{"compound": "Sc₂Nb₅Ga₃Al₂₀", "space_group": "#38", "method": "r²SCAN", "unit cell volume [Å³]": 970.2, "number of atoms in the cell": 60}
{"compound": "Li₇W₅O₁₆", "space_group": "#2", "method": "r²SCAN+U", "unit cell volume (28 atoms) [Å³]": 308.6, "volume per atom [Å³]": 11.02}
{"compound": "TaNb₂VTe₈", "space_group": "#2", "method": "r²SCAN", "unit cell volume [Å³]": 1012, "number of atoms in the cell": 36, "volume per atom [Å³]": 28.12}
{"compound": "Y₁₂Co₃Ni₄", "space_group": "#146", "method": "r²SCAN", "conventional cell volume (hexagonal axes, 57 atoms) [Å³]": 1343}
{"compound": "Mg₂CdZnO₄", "space_group": "#115", "method": "optPBE-vdW", "conventional cell volume (8 atoms) [Å³]": 106.8}
{"compound": "FeVO₂F₄", "space_group": "#7", "method": "PBE", "unit cell volume (16 atoms) [Å³]": 221.1}
{"compound": "Ca₂SnO₄", "space_group": "#55", "method": "r²SCAN", "unit cell volume [Å³]": 182.3, "number of formula units Z": 2, "volume per atom [Å³]": 13.02}
{"compound": "Cs₂S₅", "space_group": "#12", "method": "PET-OMAD-S (machine-learned potential)", "volume of the unit cell [Å³]": 406.1, "number of atoms in the cell": 14}
{"compound": "Rh₄As₃Te₂", "space_group": "#160", "method": "r²SCAN", "volume of the conventional unit cell (hexagonal axes, Z = 3) [Å³]": 532.2, "volume per atom [Å³]": 19.71}
{"compound": "HgSnN₂", "space_group": "#187", "method": "PBE+D3(BJ)", "conventional cell volume [Å³]": 71.25, "number of atoms in the cell": 4}
{"compound": "In₂SnTe₅", "space_group": "#1", "method": "r²SCAN", "unit cell volume [Å³]": 324.2, "number of atoms in the cell": 8, "volume per atom [Å³]": 40.52}
{"compound": "MgSiO₃ post-perovskite", "method": "PET-OMat-S (machine-learned potential)", "unit cell volume (Z = 4) [Å³]": 168.2}
{"compound": "PtSnSe3", "space_group": "C2/m", "method": "r²SCAN+rVV10", "volume of the conventional unit cell [Å³]": 536.6, "number of formula units Z": 4, "volume per atom [Å³]": 26.83}
{"compound": "C₃H₁₃CaO₁₁P", "space_group": "#4", "method": "r²SCAN+rVV10", "cell volume [Å³]": 521.4, "number of atoms in the cell": 58}
{"compound": "cubic PbTiO3", "space_group": "Pm-3m", "method": "BLYP", "conventional cell volume (Z = 1) [Å³]": 64.90}
{"compound": "Nb₃SnS₈", "space_group": "#115", "method": "rev-vdW-DF2", "unit-cell volume [Å³]": 239.9, "number of formula units Z": 1, "volume per atom [Å³]": 19.99}
{"compound": "SnReS₃Se", "space_group": "#156", "method": "optB88-vdW", "unit-cell volume [Å³]": 259.1, "number of atoms in the cell": 12}
{"compound": "Rh2NbGa", "space_group": "P4/mmm", "method": "r²SCAN", "volume of the conventional unit cell [Å³]": 58.24, "number of formula units Z": 1, "volume per atom [Å³]": 14.56}
{"compound": "HfPdTe₂S₂", "space_group": "#10", "method": "PET-OMat-S (machine-learned potential)", "unit cell volume [Å³]": 146.1, "number of formula units Z": 1}
{"compound": "rutile ZnF₂", "space_group": "#136", "method": "r²SCAN, at 300 K with vibrations", "cell volume V [Å³]": 69.96, "number of formula units Z": 2}
{"compound": "Ti₃InN", "space_group": "#221", "method": "r²SCAN", "unit cell volume (Z = 1) [Å³]": 73.80}
{"compound": "CsGeI₂Br", "space_group": "#47", "method": "PET-OMat-S (machine-learned potential)", "unit cell volume (5 atoms) [Å³]": 203.9, "volume per atom [Å³]": 40.77}
{"compound": "Mg₂NiAg", "space_group": "#225", "method": "r²SCAN-L", "unit cell volume [Å³]": 255.0, "number of formula units Z": 4}
{"compound": "Al6SbP2As3", "space_group": "P31m", "method": "PET-MAD-S 1.6 (machine-learned potential)", "unit cell volume [Å³]": 277.2, "number of atoms in the cell": 12}
{"compound": "Al₇As₄Sb₃", "space_group": "#160", "method": "rev-vdW-DF2", "unit cell volume (hexagonal axes) [Å³]": 1105, "number of formula units Z": 3}
{"compound": "ScIn2AlN4", "space_group": "C2/m", "method": "LDA", "unit-cell volume [Å³]": 176.3, "number of formula units Z": 2, "volume per atom [Å³]": 11.02}
{"compound": "Ni₃Cd", "space_group": "#194", "method": "HSE06", "remark": "doubtful: the cell isn't fully relaxed", "cell volume [Å³]": 106.7, "number of formula units Z": 2}
{"compound": "KBi₂", "space_group": "#227", "method": "MACE-MPA-0 (machine-learned potential)", "volume of the unit cell (24 atoms) [Å³]": 883.9}
{"compound": "vacancy-ordered double perovskite Cs₂PtCl₆", "method": "PET-OMat-S (machine-learned potential)", "unit cell volume [Å³]": 1185, "number of formula units Z": 4, "volume per atom [Å³]": 32.92}
{"compound": "ScCoAsO", "space_group": "#129", "method": "r²SCAN", "cell volume [Å³]": 109.6, "number of formula units Z": 2}
{"compound": "CuZn₂GaS₄", "space_group": "#121", "method": "r²SCAN", "conventional cell volume (Z = 2) [Å³]": 305.1}
{"compound": "Ti₃VSi₂", "space_group": "#65", "method": "PBEsol", "cell volume V [Å³]": 171.4, "number of atoms in the cell": 12, "volume per atom [Å³]": 14.28}